Calculated properties

Within r2SCAN, tantalum aluminum carbide (Ta4AlC3) (P6_3/mmc, #194) is found to have a mean phonon frequency (Ta) of 154 cm-1, a mean phonon frequency (Al) of 244 cm-1 and a mean phonon frequency (C) of 627 cm-1. Within HSE06, intermetallic ScMgAl (Imma, #74) is found to have a formation energy of -0.23 eV per atom. cesium sodium thallium fluoride (CsNa2TlF6) (R3, #146) was studied in r2SCAN shifted to the HSE06 gap, where its refractive index at long wavelengths equals 1.49, its electronic permittivity equals 2.23, its refractive index at 589 nm equals 1.51, its birefringence at long wavelengths equals 0.005, its birefringence at 589 nm equals 0.006 and its Abbe number equals 50. tantalum palladium selenide (Ta2PdSe7) (C2/m, #12) was studied in r2SCAN+rVV10, where its states at Fermi level with spin-orbit coupling equals 0.10 per eV per atom. Within r2SCAN+rVV10, a Ni3B(010) [Pnma]/Sr2ZnN2(001) [I4/mmm] junction is found to have a shortest distance across of 1.76 Å and an interface dipole of 3.18 eV. FrAs2S4 (P-1) was studied in r2SCAN+rVV10, where its field gradient Vzz (Fr) equals -12.2 ×10²¹ V/m² and its field gradient's asymmetry (Fr) equals 0.69. scandium indium oxide (ScInO3) (P6_3/mmc, #194) (T = 300 K) was studied in r2SCAN, where its frequency below which heat is carried (50%) equals 97 cm-1 and its frequency below which heat is carried (90%) equals 272 cm-1. Within HSE06, Li3CrF6 (Pna21) is found to have a computed least direct gap of 6.10 eV and a density of 3.08 g/cm³. tetragonal Mo2B (I4/mcm) (+1% uniaxial strain along [001], other dimensions held) was studied in PBEsol, where its density of states within about 0.2 eV of the Fermi level equals 0.689 states/eV per atom, its energy relative to the unstrained cell equals 1.769 meV/atom and its uniaxial stress, positive in tension equals 4.774 GPa. A (0001)-oriented surface of Bi2SeS2 (R-3m, #166) was studied in r2SCAN+rVV10, where its surface ionization energy equals 6.40 eV. an Y3Ge4(001) [Cmcm]/MoS2(0001) [R3m] junction was studied in r2SCAN+rVV10, where its shortest distance across equals 2.81 Å and its interface dipole equals -1.62 eV. Within r2SCAN+rVV10, LiBiP2Se6 (R-3, #148) is found to have a formation energy of -0.46 eV per atom.